Computed values

| compound | space group | theory | result |
|---|---|---|---|
| Bi1 Ge1 Pd1 | C2/m | MACE-MPA-0 (machine-learned potential) | unit cell volume 275.9 Å³; number of formula units Z 4 |
| Ti2MnAl | F-43m | r²SCAN | unit cell volume 251.4 Å³; number of formula units Z 4; volume per atom 15.71 Å³ |
| I1 N1 Pa1 | R-3m | vdW-DF-cx | unit cell volume (hexagonal axes, Z = 6) 430.0 Å³; volume per atom 23.89 Å³ |
| B1 Co1 N1 Sc1 | P4/nmm | r²SCAN | unit cell volume (Z = 2) 79.34 Å³ |
| VFeNi6 intermetallic | Fm-3m | PET-OMat-S (machine-learned potential) | unit cell volume 356.1 Å³; number of formula units Z 4 |
| GdOBr | R-3m | r²SCAN+rVV10 | unit cell volume (hexagonal axes) 386.1 Å³; number of atoms in the cell 18 |
| radium chromium fluoride (RaCrF6) | R-3m | GGA-PBEsol | unit cell volume (hexagonal axes, Z = 3) 345.7 Å³ |
| lanthanum chromium oxide (La2CrO6) | C2/c | GGA-PBE | unit cell volume (Z = 4) 523.4 Å³ |
| Ti5TeS3 | Cm | r²SCAN | unit cell volume 315.7 Å³; number of atoms in the cell 18 |
| Al1 Ga6 P1 Sb6 | Imm2 | HISS | unit cell volume (28 atoms) 756.7 Å³ |
| tantalum silicide (Ta2Si) | P63/mmc | PET-OMat-S (machine-learned potential) | unit cell volume (6 atoms) 98.39 Å³ |
| As1 Co4 Mn2 Si1 | I41/amd | r²SCAN | unit cell volume 361.9 Å³; number of formula units Z 4 |
| Hf1 S4 Se6 Sn4 | P3m1 | r²SCAN+rVV10 | unit cell volume 372.4 Å³; number of formula units Z 1; volume per atom 24.82 Å³ |
| Al1 As2 Sb1 | Cm | GGA-PBEsol | unit cell volume 175.9 Å³; number of atoms in the cell 8 |
| ordered Hf0.25Zr0.75Ag2 | Immm | PET-OMAD-S (machine-learned potential) | unit cell volume (24 atoms) 436.3 Å³ |
| TiFeAs | P-62m | r²SCAN | unit cell volume 125.2 Å³; number of atoms in the cell 9 |